Simulation summary

Calculations on Mg₂CoH₅ (magnesium cobalt hydride) (No. 107) with r2SCAN shifted to the HSE06 gap yield a refractive index perpendicular to the c axis at 589 nm of 2.50 and an index of refraction along c at a wavelength of 589 nm of 2.99.

Calculations on Ga₂GeS (No. 122) with r2SCAN shifted to the HSE06 gap yield a refractive index perpendicular to the c axis at 589 nm of 3.77 and an index of refraction along c at a wavelength of 589 nm of 4.17.

Calculations on Rb₃CeSc₂S₆ (No. 12) with r2SCAN+rVV10 shifted to the HSE06 gap yield a refractive index at 589 nm normal to the ab plane of 2.05, a refractive index along the a axis at 589 nm of 2.17 and a refractive index n along [010] at λ = 589 nm of 2.17.

With r2SCAN shifted to the HSE06 gap, we obtain for SrZnO₂ (strontium zinc oxide) (No. 33) a refractive index along the a axis at 589 nm of 1.91, a refractive index n along [010] at λ = 589 nm of 1.87 and an index of refraction along c at a wavelength of 589 nm of 1.85.

Calculations on Ca₂HfWO₆ (No. 14) with r2SCAN+U shifted to the HSE06 gap yield a 589 nm refractive index for polarization 23° off the c-axis of 2.05, a refractive index n at 12° from [100] (λ = 589 nm) of 2.12 and a refractive index n along [010] at λ = 589 nm of 2.16.

Calculations on Bi₂FeF₈ (No. 12) with r2SCAN+U+rVV10 shifted to the HSE06 gap yield a 589 nm refractive index for polarization 55° off the c-axis of 1.89, a refractive index n at 36° from [100] (λ = 589 nm) of 1.90 and a 589 nm refractive index along an indicatrix axis inclined at 15° to b of 1.90.

With r2SCAN+U shifted to the HSE06 gap, we obtain for Tl₂UI₂Br₄ (No. 12) a refractive index n along [010] at λ = 589 nm of 2.06, a refractive index n at 47° from [100] (λ = 589 nm) of 2.06 and a 589 nm refractive index for polarization 14° off the c-axis of 2.09.

Calculations on C₁₁H₁₁ClNO₅Re (No. 7) with r2SCAN+rVV10 shifted to the HSE06 gap yield a refractive index n at 15° from [100] (λ = 589 nm) of 1.83, a refractive index n along [010] at λ = 589 nm of 1.89 and a 589 nm refractive index for polarization 29° off the c-axis of 1.95.

Calculations on MnSiPO (Pmc21) with r2SCAN shifted to the HSE06 gap yield a refractive index along the a axis at 589 nm of 2.12, a refractive index n along [010] at λ = 589 nm of 2.78 and an index of refraction along c at a wavelength of 589 nm of 1.64.

With r2SCAN+rVV10 shifted to the HSE06 gap, we obtain for C14H14N2O2S (P-1) a 589 nm refractive index for polarization 49° off the c-axis of 1.70, a 589 nm refractive index along an indicatrix axis inclined at 25° to b of 1.77 and a refractive index n at 30° from [100] (λ = 589 nm) of 2.31.

Calculations on Li₃PaSn₂S₆ (No. 12) with r2SCAN shifted to the HSE06 gap yield a refractive index at 589 nm nearly normal to the ab plane of 2.71, a refractive index n at 3° from [100] (λ = 589 nm) of 3.11 and a refractive index n along [010] at λ = 589 nm of 3.12.